First-principles data

We ran r2SCAN meta-GGA on ZnLuF$_5$ (Cm) and found that its magnetic moment per formula unit is 0.00 μB.

We ran DFT (PBEsol) on InFe$_2$Si (P4/mmm) (remark: another spin order may be lower) and found that its magnetic moment per formula unit is 1.41 μB.

We ran r2SCAN meta-GGA on Cu$_2$Pt$_3$Sm (P6/mmm) (remark: 4f moments left out) and found that its magnetic moment per formula unit is 0.00 μB.

When CuSO$_4$ (F$\bar{4}$3m) is calculated with DFT-LDA (remark: another spin order may be lower), the magnetic moment per formula unit is 0.98 μB.

We ran r2SCAN meta-GGA on Co$_3$As$_4$O$_{14}$ (P$\bar{1}$) (remark: another spin order may be lower) and found that its magnetic moment per formula unit is 3.17 μB.

We ran HSE06 hybrid DFT on Ge$_5$Te$_6$ (R$\bar{3}$m) and found that its magnetic moment per formula unit is 0.00 μB.

We ran r2SCAN meta-GGA on NbTi$_2$Zr (P2$_1$/m) and found that its magnetic moment per formula unit is 0.00 μB.

When Li$_2$GeO$_3$ (Cmc2$_1$) is calculated with DFT (PBE), the magnetic moment per formula unit is 0.00 μB.

We ran r2SCAN+U on V3As2O9 (P21) and found that its magnetic moment per formula unit is 3.00 μB.

When IrBaLiF$_6$ (P2$_1$/c) is calculated with r2SCAN meta-GGA, the magnetic moment per formula unit is 0.00 μB.

When Cr$_2$PdRbO$_8$ (P$\bar{3}$) is calculated with r2SCAN meta-GGA, the magnetic moment per formula unit is 0.00 μB.

When VAu4 (I4/m) is calculated with rSCAN (remark: other calculations of this phase find no net moment), the magnetic moment per formula unit is 2.27 μB.